Simulation summary

Pd-Pt-Al compound Pd2PtAl6 (P-3m1) by r2SCAN => polarization contrast in reflectance at 532 nm 0 points